DFT results

DFT-r2SCAN gives Ba2YFe3O8 (P4/mmm, tetragonal) a maximum atomic magnetic moment μ_max of 3.71 μ_B, a μ_0M_s of 0.00 T and a min(E_non-FM) − EFM of -309 meV per magnetic atom. Experimentally, it has an ordered moment of 3.8 μB (for Fe, 10 K, neutron diffraction).
DFT-PBEsol predicts that wurtzite ZnS (+1.6% biaxial strain parallel to (0001), zero out-of-plane strain) has a total energy per atom referenced to zero strain of 4.739 meV per atom and an avg. in-plane stress (+ = tension) of 2.797 GPa.
DFT-r2SCAN predicts that Ta4WC3 (Cmcm, orthorhombic) (nonmagnetic calculation) has a mass per unit volume of 15.31 g/cc, a cohesive energy Ec of 8.34 eV per atom and an electronic density of states at the Fermi level N(EF) of 0.201 per eV per atom.
r²SCAN linear response gives KPdF3 (I4/mcm) a magnon bandwidth from linear-response theory of 328 meV, a θCW (linear response) of -917 K and a spin-wave velocity vsw from linear-response theory of 132.2 km/s.
DFT-r2SCAN predicts that MoPd3Cu2H (Pmm2) has a mass per unit volume of 10.42 g/cc, a cohesive energy Ec of 4.04 eV per atom and an electronic density of states at the Fermi level N(EF) of 0.501 per eV per atom.
PBE+D3(BJ) gives Na2HgO2 (I4/mmm, tetragonal) (-4.5% (001) biaxial strain) (remark: doubtful) a reciprocal of the direction-averaged inverse hole effective mass of 1.806 m0.
r²SCAN+rVV10 gives Cs2LiScBr6 (P-3m1) a mass per unit volume of 4.18 g/cc, an energy relative to the most stable decomposition products of -20 meV per atom and a cohesive energy Ec of 3.66 eV per atom.
DFT-r2SCAN predicts that MgOsSi (P4/nmm, tetragonal) has an atomic volume of 16.8 Å^3/atom.